Q: What does PET-OMat-S (machine-learned potential) give for Na₂SiN₂ (space group C2/m)?
A: The unit cell volume is 160.1 Å³ and the number of atoms in the cell is 10.

Task: estimate the PBEsol result for HfNi₅ (space group Cmmm).
Answer: unit cell volume (Z = 2) 141.3 Å³

Task: estimate the PBEsol result for CsSnCl2Br (space group P4/mmm).
Answer: unit cell volume 177.3 Å³ and number of atoms in the cell 5

Q: What does revPBE+D3 give for Ba₂B₁₀O₁₇ (space group P1̄)?
A: The unit cell volume is 638.6 Å³ and the number of formula units Z is 2.

Q: What does HSE06+D3 give for CTe2 (space group Cmce)?
A: The unit cell volume is 448.8 Å³, the number of formula units Z is 4 and the volume per atom is 37.40 Å³.

Task: estimate the r2SCAN result for Ca₂Ni₃Ga (space group R3̄m).
Answer: unit cell volume (hexagonal axes, Z = 3) 289.3 Å³ and volume per atom 16.07 Å³

Task: estimate the PBEsol result for Ta₂SiC (space group P6₃/mmc).
Answer: unit cell volume 108.2 Å³ and number of atoms in the cell 8

Task: estimate the LDA result for 3R-MoSeS.
Answer: unit cell volume (hexagonal axes) 161.2 Å³ and number of atoms in the cell 9

Task: estimate the r²SCAN+rVV10 result for CoSeCl (space group C2/m).
Answer: unit cell volume 226.1 Å³ and number of formula units Z 4

Q: What does AM05 give for magnesite (MgCO₃) (space group R3̄c)?
A: The unit cell volume (hexagonal axes, 30 atoms) is 283.5 Å³.

Task: estimate the r²SCAN+SOC result for ZrSe (space group P6₃/mmc).
Answer: unit cell volume (4 atoms) 79.91 Å³

Task: estimate the PET-OMat-S (machine-learned potential) result for WP₄ (space group C2/m).
Answer: unit cell volume 164.8 Å³ and number of formula units Z 2